Ba2CoSbO6 (Fm-3m)
functional: GGA-PBEsol
remark: not the ground state
elastic constant C44: 95.75 GPa
maximum site-projected spin moment: 2.833 Bohr magnetons
polycrystalline Poisson's ratio ν (Hill average): 0.341

TiCu2Ag (P4mm)
functional: MACE-MPA-0 (machine-learned potential)
elastic constant C44: 64.83 GPa
polycrystalline Poisson's ratio ν (Hill average): 0.381
speed of sound (longitudinal, polycrystalline): 4.239 km s⁻¹
polycrystalline transverse sound velocity: 1.858 km s⁻¹
Debye temperature (elastic): 254.7 K

TaRuCo2 (I4/mmm)
functional: MACE-MPA-0 (machine-learned potential)
elastic constant C44: 125.1 GPa
polycrystalline Poisson's ratio ν (Hill average): 0.318
speed of sound (longitudinal, polycrystalline): 5.343 km s⁻¹
polycrystalline transverse sound velocity: 2.762 km s⁻¹
Debye temperature (elastic): 390.3 K

VZn2Ga (P4/mmm)
functional: PET-OMat-S (machine-learned potential)
elastic constant C44: 74.47 GPa
polycrystalline Poisson's ratio ν (Hill average): 0.259
speed of sound (longitudinal, polycrystalline): 5.206 km s⁻¹
polycrystalline transverse sound velocity: 2.971 km s⁻¹
Debye temperature (elastic): 405.8 K

BaPtSnGe2 (I4mm)
functional: PET-MAD-S 1.6 (machine-learned potential)
elastic constant C44: 37.64 GPa
polycrystalline Poisson's ratio ν (Hill average): 0.295
speed of sound (longitudinal, polycrystalline): 3.764 km s⁻¹
polycrystalline transverse sound velocity: 2.028 km s⁻¹
Debye temperature (elastic): 235.1 K

MgGeTeO6 (P312)
functional: SevenNet-l3i5+D3(BJ) (machine-learned potential)
elastic constant C44: 53.47 GPa
polycrystalline Poisson's ratio ν (Hill average): 0.265
speed of sound (longitudinal, polycrystalline): 6.290 km s⁻¹
polycrystalline transverse sound velocity: 3.558 km s⁻¹
Debye temperature (elastic): 529.6 K

MgLi2TiS4 (I-42m)
functional: MACE-MPA-0 (machine-learned potential)
elastic constant C44: 18.89 GPa
polycrystalline Poisson's ratio ν (Hill average): 0.312
speed of sound (longitudinal, polycrystalline): 5.288 km s⁻¹
polycrystalline transverse sound velocity: 2.765 km s⁻¹
Debye temperature (elastic): 329.2 K

ZnNb2B6 (P6/mmm)
functional: PET-OMat-S (machine-learned potential)
elastic constant C44: 118.4 GPa
polycrystalline Poisson's ratio ν (Hill average): 0.253
speed of sound (longitudinal, polycrystalline): 8.167 km s⁻¹
polycrystalline transverse sound velocity: 4.696 km s⁻¹
Debye temperature (elastic): 738.8 K

Y3PtAl3Si2 (P-62m)
functional: SevenNet-0 (machine-learned potential)
elastic constant C44: 31.89 GPa
polycrystalline Poisson's ratio ν (Hill average): 0.371
speed of sound (longitudinal, polycrystalline): 4.564 km s⁻¹
polycrystalline transverse sound velocity: 2.064 km s⁻¹
Debye temperature (elastic): 257.0 K

ZrCuAg2 (I4/mmm)
functional: SevenNet-l3i5 (machine-learned potential)
elastic constant C44: 48.04 GPa
polycrystalline Poisson's ratio ν (Hill average): 0.390
speed of sound (longitudinal, polycrystalline): 4.185 km s⁻¹
polycrystalline transverse sound velocity: 1.777 km s⁻¹
Debye temperature (elastic): 229.6 K

Ge4SSeTe2 (R3m)
functional: MACE-MPA-0 (machine-learned potential)
elastic constant C44: 7.73 GPa
polycrystalline Poisson's ratio ν (Hill average): 0.359
speed of sound (longitudinal, polycrystalline): 2.716 km s⁻¹
polycrystalline transverse sound velocity: 1.274 km s⁻¹
Debye temperature (elastic): 145.6 K

La2AuZnSi2 (P-6m2)
functional: PET-MAD-S 1.6 (machine-learned potential)
elastic constant C44: 38.18 GPa
polycrystalline Poisson's ratio ν (Hill average): 0.277
speed of sound (longitudinal, polycrystalline): 4.225 km s⁻¹
polycrystalline transverse sound velocity: 2.348 km s⁻¹
Debye temperature (elastic): 273.8 K

Zr4STe7 (P3m1)
functional: r2SCAN+rVV10
elastic constant C44: 7.16 GPa
polycrystalline Poisson's ratio ν (Hill average): 0.281

Ag2MnGeSe4 (I-42m)
functional: r2SCAN meta-GGA
elastic constant C44: 17.43 GPa
maximum site-projected spin moment: 4.440 Bohr magnetons
polycrystalline Poisson's ratio ν (Hill average): 0.379
speed of sound (longitudinal, polycrystalline): 3.676 km s⁻¹
polycrystalline transverse sound velocity: 1.622 km s⁻¹
Debye temperature (elastic): 185.1 K

NiZn2Al (P6_3/mmc)
functional: PET-OMat-S (machine-learned potential)
elastic constant C44: 45.04 GPa
polycrystalline Poisson's ratio ν (Hill average): 0.276
speed of sound (longitudinal, polycrystalline): 5.346 km s⁻¹
polycrystalline transverse sound velocity: 2.974 km s⁻¹
Debye temperature (elastic): 408.7 K

USn3 (Pm-3m)
functional: GGA-PBEsol
remark: not the ground state
elastic constant C44: 57.39 GPa
polycrystalline Poisson's ratio ν (Hill average): 0.287
speed of sound (longitudinal, polycrystalline): 3.608 km s⁻¹
polycrystalline transverse sound velocity: 1.972 km s⁻¹
Debye temperature (elastic): 228.8 K
measured: Debye temperature 195 K (Cu3Au type, calorimetric)